Computed values

| Formula | Symmetry | Case | Theory | Result |
|---|---|---|---|---|
| BaPdCuSi | R3m | - | DFT-r2SCAN | interband ε2 (3 eV) 4.3; interband ε2 (5 eV) 5.0 |
| chalcopyrite BeGeP2 | - | substitutional Co impurity at the Ge site | r²SCAN with HSE06 band edges | emission width at 300 K (electron capture at charge 0) 0.27 eV |